Simulation summary

Ba$_2$InNO$_2$ [Cmc2$_1$, orthorhombic] | a learned potential, harmonic, on a structure that the potential relaxed and DFT didn't | edge ratio ν$_{high}$/ν$_{low}$ of the lowest-lying vibrational band gap predicted by an ML potential (1 for a gapless spectrum) 1.11 | zero-point energy from a machine-learned potential 44.1 meV atom⁻¹ | vibrational entropy at 298 K from a machine-learning potential 172.2 J/(mol K)
Ge$_2$O$_3$Rb$_2$ [I2$_1$3, cubic] | a learned potential, harmonic, on a structure that the potential relaxed and DFT didn't | edge ratio ν$_{high}$/ν$_{low}$ of the lowest-lying vibrational band gap predicted by an ML potential (1 for a gapless spectrum) 1.05 | zero-point energy from a machine-learned potential 44.1 meV atom⁻¹ | vibrational entropy at 298 K from a machine-learning potential 215.6 J/(mol K)
Li2PdSi [F-43m], element: Si | a learned potential, harmonic, on a structure that the potential relaxed and DFT didn't | edge ratio ν$_{high}$/ν$_{low}$ of the lowest-lying vibrational band gap predicted by an ML potential (1 for a gapless spectrum) 1.47 | zero-point energy from a machine-learned potential 52.1 meV atom⁻¹ | vibrational entropy at 298 K from a machine-learning potential 94.4 J/(mol K) | average vibrational frequency of Si from a machine-learning potential 239 cm⁻¹ | rms displacement of Si along one axis at 298 K from a machine-learned potential 0.088 Å
Sc2WO6 [P212121] | a learned potential, harmonic, on a structure that the potential relaxed and DFT didn't | edge ratio ν$_{high}$/ν$_{low}$ of the lowest-lying vibrational band gap predicted by an ML potential (1 for a gapless spectrum) 1.05 | zero-point energy from a machine-learned potential 72.7 meV atom⁻¹ | vibrational entropy at 298 K from a machine-learning potential 155.7 J/(mol K)
AuCsO$_2$ [Cmcm, orthorhombic] | a learned potential, harmonic, on a structure that the potential relaxed and DFT didn't | edge ratio ν$_{high}$/ν$_{low}$ of the lowest-lying vibrational band gap predicted by an ML potential (1 for a gapless spectrum) 1.63 | zero-point energy from a machine-learned potential 50.7 meV atom⁻¹ | vibrational entropy at 298 K from a machine-learning potential 127.2 J/(mol K)
sodalite-type Al$_6$Ca$_4$O$_{13}$ | a learned potential, harmonic, on a structure that the potential relaxed and DFT didn't | edge ratio ν$_{high}$/ν$_{low}$ of the lowest-lying vibrational band gap predicted by an ML potential (1 for a gapless spectrum) 1.06 | zero-point energy from a machine-learned potential 81.3 meV atom⁻¹ | vibrational entropy at 298 K from a machine-learning potential 382 J/(mol K)
F$_3$Mn [C2/m, monoclinic] | PET-OMat, harmonic (on a structure that the potential relaxed and DFT didn't) | edge ratio ν$_{high}$/ν$_{low}$ of the lowest-lying vibrational band gap predicted by an ML potential (1 for a gapless spectrum) 1.06 | zero-point energy from a machine-learned potential 51.1 meV atom⁻¹ | vibrational entropy at 298 K from a machine-learning potential 100.4 J/(mol K) | harmonic heat capacity at 298 K by a learned potential 84.0 J/(mol K) [expt.: F3Mn (C2/c): standard entropy = 97.1 J/(mol K) (298 K), heat capacity = 91 J/(mol K) (298 K)]
Hg$_3$Li$_8$S$_6$ [C2, monoclinic] | PET-MAD, harmonic (on a structure that the potential relaxed and DFT didn't) | edge ratio ν$_{high}$/ν$_{low}$ of the lowest-lying vibrational band gap predicted by an ML potential (1 for a gapless spectrum) 1 | zero-point energy from a machine-learned potential 45.7 meV atom⁻¹ | vibrational entropy at 298 K from a machine-learning potential 481 J/(mol K) | harmonic heat capacity at 298 K by a learned potential 369 J/(mol K)